Calculated properties

| Crystal | Space group | Functional | Shortest Co–Pt bond length [Å] | Shortest Co–Ir bond length [Å] | Distance between nearest iridium atoms [Å] |
|---|---|---|---|---|---|
| Co2Ir3Pt2 | Cmmm | r2SCAN | 2.61 | 2.63 | 2.69 |